Formula & Symmetry & Functional & Unit cell volume (hexagonal axes) [Å³] & Number of atoms in the cell & Volume per atom [Å³] \\
\hline
BaHfCCl & R3m & DFT-PBE & 250.8 & 12 & 20.90 \\